Calculated properties

Formula & Space group & Case & Method & Result \\
\hline
BaLa2MnS5 & I4/mcm & (101) face, top layer half a plane of S, then S and La & DFT (r2SCAN) & tensile surface stress averaged over directions 0.1 N/m \\
O4SnU & I4_1/amd & - & DFT-PBEsol & volume 14.9 Å³/atom \\